DFT results

We ran DFT-r2SCAN on rhombohedral ZrCuNS (R3̄m) and found that its main component V_zz of the EFG tensor at S is 4.03 ×10²¹ V/m², its asymmetry parameter η of the S EFG tensor is 0.00, its S NQCC (absolute value) is 6.76 MHz and its highest-frequency S NQR line is 3.38 MHz.

We ran DFT-r2SCAN on hexagonal Co₁₃La₃B₂ (P6/mmm) and found that its main component V_zz of the EFG tensor at B is -0.33 ×10²¹ V/m², its asymmetry parameter η of the B EFG tensor is 0.00, its B NQCC (absolute value) is 0.321 MHz and its highest-frequency B NQR line is 0.160 MHz.

When orthorhombic Mg₂YCa₂ (Cmmm) is calculated with DFT-r2SCAN, the main component V_zz of the EFG tensor at Ca is 0.60 ×10²¹ V/m², the asymmetry parameter η of the Ca EFG tensor is 0.00, the Ca NQCC (absolute value) is 0.588 MHz, the highest-frequency Ca NQR line is 0.126 MHz, the main component V_zz of the EFG tensor at Y is 3.07 ×10²¹ V/m² and the asymmetry parameter η of the Y EFG tensor is 0.17.

We ran r²SCAN+rVV10 on monoclinic Sr₃OTe₂ (C2/c) and found that its main component V_zz of the EFG tensor at O is -0.65 ×10²¹ V/m², its asymmetry parameter η of the O EFG tensor is 0.61, its O NQCC (absolute value) is 0.403 MHz and its highest-frequency O NQR line is 0.114 MHz.

When orthorhombic Hf₂As₂TeS (Imm2) is calculated with DFT-r2SCAN, the main component V_zz of the EFG tensor at As is 22.9 ×10²¹ V/m², the asymmetry parameter η of the As EFG tensor is 0.33, the As NQCC (absolute value) is 172 MHz, the highest-frequency As NQR line is 87.7 MHz, the main component V_zz of the EFG tensor at Te is 11.1 ×10²¹ V/m² and the asymmetry parameter η of the Te EFG tensor is 0.71.

We ran DFT-r2SCAN on monoclinic NiSbS (P2₁/c) and found that its main component V_zz of the EFG tensor at Ni is 2.32 ×10²¹ V/m², its asymmetry parameter η of the Ni EFG tensor is 0.53, its Ni NQCC (absolute value) is 9.08 MHz, its highest-frequency Ni NQR line is 4.75 MHz, its main component V_zz of the EFG tensor at Sb is 28.8 ×10²¹ V/m² and its asymmetry parameter η of the Sb EFG tensor is 0.36.

We ran DFT-r2SCAN on orthorhombic PdNiMg₄La₂ (Amm2) and found that its main component V_zz of the EFG tensor at Ni is 5.78 ×10²¹ V/m², its asymmetry parameter η of the Ni EFG tensor is 0.40, its Ni NQCC (absolute value) is 22.6 MHz, its highest-frequency Ni NQR line is 11.6 MHz, its main component V_zz of the EFG tensor at Pd is 13.4 ×10²¹ V/m² and its asymmetry parameter η of the Pd EFG tensor is 0.59.

When monoclinic AuAgCs₄P₂ (C2/m) is calculated with r²SCAN+rVV10, the main component V_zz of the EFG tensor at Cs is -7.68 ×10²¹ V/m², the asymmetry parameter η of the Cs EFG tensor is 0.27, the Cs NQCC (absolute value) is 0.637 MHz, the highest-frequency Cs NQR line is 0.135 MHz, the main component V_zz of the EFG tensor at Ag is -25.0 ×10²¹ V/m² and the asymmetry parameter η of the Ag EFG tensor is 0.04.

We ran r²SCAN+rVV10 on cubic La₂SrSe₄ (Fd3̄m) and found that its main component V_zz of the EFG tensor at Sr is 0.00 ×10²¹ V/m², its main component V_zz of the EFG tensor at La is -4.54 ×10²¹ V/m², its asymmetry parameter η of the La EFG tensor is 0.00, its La NQCC (absolute value) is 22.6 MHz, its highest-frequency La NQR line is 4.85 MHz and its main component V_zz of the EFG tensor at Se is -0.66 ×10²¹ V/m².

When hexagonal Co₄LaCaSi₂ (P6̄m2) is calculated with DFT-r2SCAN, the main component V_zz of the EFG tensor at Ca is -4.64 ×10²¹ V/m², the asymmetry parameter η of the Ca EFG tensor is 0.00, the Ca NQCC (absolute value) is 4.58 MHz, the highest-frequency Ca NQR line is 0.982 MHz, the main component V_zz of the EFG tensor at La is -19.9 ×10²¹ V/m² and the asymmetry parameter η of the La EFG tensor is 0.00.

We ran DFT-r2SCAN on tetragonal Ru₅Y₂GeB₂ (P4/mbm) and found that its main component V_zz of the EFG tensor at B is -0.07 ×10²¹ V/m², its asymmetry parameter η of the B EFG tensor is 0.55, its B NQCC (absolute value) is 0.072 MHz and its highest-frequency B NQR line is 0.038 MHz.

We ran DFT-r2SCAN on orthorhombic Pt₅IrZr₂ (Pbam) and found that its main component V_zz of the EFG tensor at Zr is -0.47 ×10²¹ V/m², its asymmetry parameter η of the Zr EFG tensor is 0.50, its Zr NQCC (absolute value) is 1.98 MHz and its highest-frequency Zr NQR line is 0.569 MHz.

When Na3TiV2O6 (C2/m) is calculated with r²SCAN+U, the main component V_zz of the EFG tensor at Ti is 2.31 ×10²¹ V/m², the asymmetry parameter η of the Ti EFG tensor is 0.30, the Ti NQCC (absolute value) is 13.8 MHz, the highest-frequency Ti NQR line is 2.93 MHz, the main component V_zz of the EFG tensor at V is -4.17 ×10²¹ V/m² and the asymmetry parameter η of the V EFG tensor is 0.03.

We ran DFT-r2SCAN on cubic ZnLa₄Si (F4̄3m) and found that its main component V_zz of the EFG tensor at Zn is 2.86 ×10²¹ V/m², its asymmetry parameter η of the Zn EFG tensor is 0.00, its Zn NQCC (absolute value) is 8.43 MHz, its highest-frequency Zn NQR line is 2.53 MHz, its main component V_zz of the EFG tensor at Si is -1.78 ×10²¹ V/m² and its asymmetry parameter η of the Si EFG tensor is 0.00.

When monoclinic NbCuBi₂O₆ (P2₁/c) is calculated with DFT-r2SCAN, the main component V_zz of the EFG tensor at Bi is -40.6 ×10²¹ V/m², the asymmetry parameter η of the Bi EFG tensor is 0.29, the Bi NQCC (absolute value) is 414 MHz, the highest-frequency Bi NQR line is 68.5 MHz, the main component V_zz of the EFG tensor at Cu is 11.7 ×10²¹ V/m² and the asymmetry parameter η of the Cu EFG tensor is 0.38.

When monoclinic Se₂O₂F₂ (C2) is calculated with r²SCAN+rVV10, the main component V_zz of the EFG tensor at Se is 43.2 ×10²¹ V/m², the asymmetry parameter η of the Se EFG tensor is 0.69, the main component V_zz of the EFG tensor at O is 14.4 ×10²¹ V/m², the asymmetry parameter η of the O EFG tensor is 0.09, the O NQCC (absolute value) is 8.94 MHz and the highest-frequency O NQR line is 2.68 MHz.

We ran r²SCAN+rVV10 on CaICl (Pnma) and found that its main component V_zz of the EFG tensor at Ca is 0.99 ×10²¹ V/m², its asymmetry parameter η of the Ca EFG tensor is 0.18, its Ca NQCC (absolute value) is 0.976 MHz, its highest-frequency Ca NQR line is 0.208 MHz, its main component V_zz of the EFG tensor at I is 1.99 ×10²¹ V/m² and its asymmetry parameter η of the I EFG tensor is 0.50.

We ran r²SCAN+rVV10 on monoclinic Pd₃CuO₈ (C2/m) and found that its main component V_zz of the EFG tensor at Cu is -8.37 ×10²¹ V/m², its asymmetry parameter η of the Cu EFG tensor is 0.14, its Cu NQCC (absolute value) is 44.5 MHz and its highest-frequency Cu NQR line is 22.3 MHz.

When cubic Mn₅CuSe₈ (F4̄3m) is calculated with DFT-r2SCAN, the main component V_zz of the EFG tensor at Cu is 0.00 ×10²¹ V/m².

We ran DFT-r2SCAN on monoclinic Ga₂RuLa (P2₁/m) and found that its main component V_zz of the EFG tensor at La is 5.08 ×10²¹ V/m², its asymmetry parameter η of the La EFG tensor is 0.96, its La NQCC (absolute value) is 25.3 MHz, its highest-frequency La NQR line is 4.89 MHz, its main component V_zz of the EFG tensor at Ru is 13.9 ×10²¹ V/m² and its asymmetry parameter η of the Ru EFG tensor is 0.25.

When KMgCl3 (Pm-3m) is calculated with DFT-r2SCAN, the main component V_zz of the EFG tensor at K is 0.00 ×10²¹ V/m², the main component V_zz of the EFG tensor at Mg is 0.00 ×10²¹ V/m², the main component V_zz of the EFG tensor at Cl is 7.89 ×10²¹ V/m², the asymmetry parameter η of the Cl EFG tensor is 0.00, the Cl NQCC (absolute value) is 15.6 MHz and the highest-frequency Cl NQR line is 7.80 MHz.

When tetragonal In₂Pt₉Ni (P4/mmm) is calculated with DFT-r2SCAN, the main component V_zz of the EFG tensor at Ni is -2.26 ×10²¹ V/m², the Ni NQCC (absolute value) is 8.84 MHz, the highest-frequency Ni NQR line is 4.47 MHz, the main component V_zz of the EFG tensor at In is -0.80 ×10²¹ V/m² and the asymmetry parameter η of the In EFG tensor is 0.45.

When Pt2FeAl (Pmmn) is calculated with DFT-r2SCAN, the main component V_zz of the EFG tensor at Fe is -0.29 ×10²¹ V/m², the main component V_zz of the EFG tensor at Al is -0.24 ×10²¹ V/m², the asymmetry parameter η of the Al EFG tensor is 0.62, the Al NQCC (absolute value) is 0.842 MHz and the highest-frequency Al NQR line is 0.237 MHz.

We ran DFT-r2SCAN on monoclinic AlCu₂Mg₃La₂ (Cm) and found that its main component V_zz of the EFG tensor at Al is 1.09 ×10²¹ V/m², its asymmetry parameter η of the Al EFG tensor is 0.02, its Al NQCC (absolute value) is 3.87 MHz and its highest-frequency Al NQR line is 1.16 MHz.